{"compound": "Sr2Mg5Al5", "space_group": "Pmmm", "method": "r2SCAN", "Fermi-level density of states [per eV per atom]": 0.39}
{"compound": "La3Rh2Si3", "space_group": "Cmcm", "method": "r2SCAN", "Fermi-level density of states [per eV per atom]": 0.64}
{"compound": "HfAsSe", "space_group": "Immm", "method": "r2SCAN", "Fermi-level density of states [per eV per atom]": 0.14}
{"compound": "ErPdP", "space_group": "Pnma", "method": "r2SCAN", "Fermi-level density of states [per eV per atom]": 0.022}
{"compound": "Li2Ca", "space_group": "Fd-3m", "method": "r2SCAN", "Fermi-level density of states [per eV per atom]": 0.72}
{"compound": "monoclinic B1 Ca3 Ir2", "space_group": "#15", "method": "r2SCAN", "Fermi-level density of states [per eV per atom]": 0.41}
{"compound": "LaCoIn4", "space_group": "Pmma", "method": "r2SCAN", "Fermi-level density of states [per eV per atom]": 0.29}
{"compound": "cubic Cu2 Ni1 Ti1", "space_group": "#216", "method": "r2SCAN", "Fermi-level density of states [per eV per atom]": 0.77}
{"compound": "tetragonal Mg3 Sc1 Zn4", "space_group": "#139", "method": "r2SCAN", "Fermi-level density of states [per eV per atom]": 0.37}
{"compound": "orthorhombic Fe1 Ni1 Pd14", "space_group": "#38", "method": "r2SCAN", "Fermi-level density of states [per eV per atom]": 0.97}
{"compound": "hexagonal Al9 Ba1 Ir1", "space_group": "#194", "method": "r2SCAN", "Fermi-level density of states [per eV per atom]": 0.36}
{"compound": "Ti2Pd5Pt5", "space_group": "C2/m", "method": "r2SCAN", "Fermi-level density of states [per eV per atom]": 0.73}
{"compound": "Ni3Sn", "space_group": "P63/mmc", "method": "r2SCAN", "Fermi-level density of states [per eV per atom]": 0.51}
{"compound": "tetragonal Ba2 Pd1 Pt4 Sb3", "space_group": "#115", "method": "r2SCAN", "Fermi-level density of states [per eV per atom]": 0.52}
{"compound": "tetragonal Nb1 Pd9 Zn2", "space_group": "#123", "method": "r2SCAN", "Fermi-level density of states [per eV per atom]": 0.69}
{"compound": "orthorhombic Ca5 Ga6", "space_group": "#65", "method": "r2SCAN", "Fermi-level density of states [per eV per atom]": 0.57}
{"compound": "tetragonal Au1 Fe2 Pd9", "space_group": "#123", "method": "r2SCAN", "Fermi-level density of states [per eV per atom]": 0.66}
{"compound": "Ag2Au3Zn4", "space_group": "C2/m", "method": "r2SCAN", "Fermi-level density of states [per eV per atom]": 0.25}
{"compound": "tetragonal Au3 Zr4", "space_group": "#139", "method": "r2SCAN", "Fermi-level density of states [per eV per atom]": 0.45}
{"compound": "monoclinic Ag1 Ba6 I3 Te2", "space_group": "#12", "method": "r2SCAN+rVV10", "Fermi-level density of states [per eV per atom]": 0.32}
{"compound": "orthorhombic Pt1 Y1 Zn4", "space_group": "#63", "method": "r2SCAN", "Fermi-level density of states [per eV per atom]": 0.45}
{"compound": "orthorhombic Cu1 Ni3 Pt4", "space_group": "#51", "method": "r2SCAN", "Fermi-level density of states [per eV per atom]": 0.89}
{"compound": "tetragonal Ir1 Mn2 Ni1", "space_group": "#119", "method": "r2SCAN", "Fermi-level density of states [per eV per atom]": 0.52}
{"compound": "orthorhombic Ca2 Cd1 Rh2", "space_group": "#71", "method": "r2SCAN", "Fermi-level density of states [per eV per atom]": 0.57}